[DFT (r2SCAN)] beta-trisilicon tetranitride (space group P6_3/m), Si-vacancy pair (Si_N–V_N): metastable transition level above valence band (0/-1) = 2.87 eV, metastable transition level above valence band (-1/-2) = 3.07 eV
[DFT (r2SCAN)] monoclinic HfO2 (space group P21/c), C on O's site (remark: the host may rearrange around C_O(+6); C_O(+6) may not be converged): metastable transition level above valence band (+6/+5) = 1.94 eV
[DFT (r2SCAN)] HfZrO4 (space group Pc), Ta on Hf's site next to Y on Zr's site, an ordered alloy (remark: some electrons of Ta_Hf–Y_Zr(-3) may be the host's own): metastable transition level above valence band (-2/-3) = 4.36 eV
[hybrid DFT (HSE06)] bixbyite In2O3 (space group Ia-3), vacancy of In next to interstitial H: metastable transition level above valence band (0/-1) = 1.69 eV, metastable transition level below conduction band (0/-1) = 0.91 eV, metastable transition level above valence band (-1/-2) = 1.58 eV, metastable transition level below conduction band (-1/-2) = 1.02 eV
[DFT (r2SCAN)] monoclinic gallium sesquioxide, Ca-vacancy pair (Ca_Ga–V_Ga) (remark: Ca_Ga–v_Ga(0) can rearrange into a lower defect; Ca_Ga–v_Ga can rearrange into a lower defect): metastable transition level above valence band (+1/0) = -0.88 eV
[DFT (r2SCAN)] hafnon (hafnium(IV) silicate), vacancy-H pair (V_Hf–H_i) (remark: the host may rearrange around v_Hf–H_i(+1)): metastable transition level above valence band (+1/0) = 0.52 eV
[DFT (r2SCAN)] alpha-gallium mononitride, F-Sc pair (F_N–Sc_Ga): metastable transition level above valence band (+2/+1) = 2.11 eV, metastable transition level above valence band (+1/0) = 1.85 eV
[PBE0] h-boron nitride, substitutional Al on the B site: metastable transition level above valence band (0/-1) = 5.58 eV
[hybrid DFT (HSE06)] θ-aluminum(III) oxide (space group C2/m), Mg-vacancy pair (Mg_Al–V_Al) (remark: the host may rearrange around Mg_Al–v_Al(+1); Mg_Al–v_Al can rearrange into a lower defect): metastable transition level above valence band (+1/0) = 1.36 eV, metastable transition level below conduction band (+1/0) = 5.21 eV
[DFT (r2SCAN)] zinc blende gallium monoarsenide (space group F-43m), S-H pair (S_As–H_i): metastable transition level above valence band (+2/+1) = 0.52 eV